cubic intermetallic MgNiIrAl in F-43m | r2SCAN | nearest neighbours (Mg–Ir) 2.59 Å | nearest neighbours (Mg–Ni) 2.59 Å | nearest neighbours (Ni–Al) 2.59 Å
D019 MgCd$_3$ in P6$_3$/mmc | r2SCAN | elastic constant (C11) 67.8 GPa | elastic constant (C12) 42.3 GPa | elastic constant (C13) 47.2 GPa | elastic constant (C33) 81.7 GPa | elastic constant (C44) 21.9 GPa; vs observed: C11 = 59.2 GPa, C12 = 37.2 GPa, C13 = 29.7 GPa, C33 = 50 GPa, C44 = 10.2 GPa
tetragonal TaMoN(001)/rhombohedral MoS$_2$(0001) interface | r²SCAN+rVV10 with HSE06 band edges (remark: this method failed a lab check: a barrier's change between two metals on one substrate) | electron barrier 0.345 eV | hole barrier 1.07 eV
orthorhombic BaSiN$_2$ in Cmce, electrons | r²SCAN with spin–orbit coupling | Seebeck coefficient at 300 K (doping 1e+18 per cm³) -622 μV/K | Seebeck coefficient at 300 K (doping 1e+19 per cm³) -425 μV/K | Seebeck coefficient at 300 K (doping 1e+20 per cm³) -237 μV/K | Seebeck coefficient at 300 K (doping 1e+21 per cm³) -92 μV/K